r²SCAN+rVV10 gives TlScGeI6 (space group P312) a Bader volume averaged over Tl sites of 32.8 Å^3, a Bader volume averaged over Sc sites of 11.5 Å^3, a Bader volume averaged over Ge sites of 19.0 Å^3 and a Bader volume averaged over I sites of 48.9 Å^3.
DFT (r2SCAN) predicts that tetragonal TaCo2Rh (space group P4/mmm) has a Bader volume averaged over Ta sites of 12.4 Å^3, a Bader volume averaged over Co sites of 11.7 Å^3 and a Bader volume averaged over Rh sites of 15.9 Å^3.
DFT (r2SCAN) predicts that tetragonal Ti2VGa (space group P4/mmm) has a Bader volume averaged over Ti sites of 12.3 Å^3, a Bader volume averaged over V sites of 17.4 Å^3 and a Bader volume averaged over Ga sites of 20.4 Å^3.
r²SCAN+rVV10 gives triclinic C6H18Cl4CoN2 (space group P-1) a Bader volume averaged over N sites of 12.5 Å^3, a Bader volume averaged over H sites of 5.5 Å^3, a Bader volume averaged over Co sites of 12.6 Å^3, a Bader volume averaged over C sites of 8.2 Å^3 and a Bader volume averaged over Cl sites of 33.1 Å^3.
DFT (r2SCAN) gives orthorhombic Sc3Rh2Al9 (space group Immm) a Bader volume averaged over Sc sites of 12.0 Å^3, a Bader volume averaged over Rh sites of 29.4 Å^3 and a Bader volume averaged over Al sites of 15.7 Å^3.
DFT (r2SCAN) predicts that monoclinic SrTi2O5 (space group C2) has a Bader volume averaged over Sr sites of 16.6 Å^3, a Bader volume averaged over Ti sites of 7.0 Å^3 and a Bader volume averaged over O sites of 13.4 Å^3.
DFT (r2SCAN) predicts that triclinic La6CoNiIn2 (space group P-1) has a Bader volume averaged over La sites of 27.5 Å^3, a Bader volume averaged over Co sites of 20.6 Å^3, a Bader volume averaged over Ni sites of 21.9 Å^3 and a Bader volume averaged over In sites of 50.3 Å^3.
DFT (r2SCAN) predicts that rhombohedral Li2YAtO6 (space group R-3) has a Bader volume averaged over Li sites of 3.1 Å^3, a Bader volume averaged over Y sites of 12.8 Å^3, a Bader volume averaged over At sites of 11.0 Å^3 and a Bader volume averaged over O sites of 15.5 Å^3.
DFT (r2SCAN) predicts that orthorhombic Ca3LaIn2 (space group Pmc21) has a Bader volume averaged over Ca sites of 17.6 Å^3, a Bader volume averaged over La sites of 30.6 Å^3 and a Bader volume averaged over In sites of 56.4 Å^3.
DFT (r2SCAN) predicts that orthorhombic CaMgGa6 (space group Pmm2) has a Bader volume averaged over Ca sites of 14.2 Å^3, a Bader volume averaged over Mg sites of 8.9 Å^3 and a Bader volume averaged over Ga sites of 22.5 Å^3.
DFT (r2SCAN) predicts that Ti4AgN2 (space group Cmcm) has a Bader volume averaged over Ti sites of 10.4 Å^3, a Bader volume averaged over Ag sites of 23.5 Å^3 and a Bader volume averaged over N sites of 12.2 Å^3.
DFT (r2SCAN) predicts that tetragonal Hf4PdAu (space group P4/mmm) has a Bader volume averaged over Hf sites of 17.3 Å^3, a Bader volume averaged over Pd sites of 22.4 Å^3 and a Bader volume averaged over Au sites of 24.6 Å^3.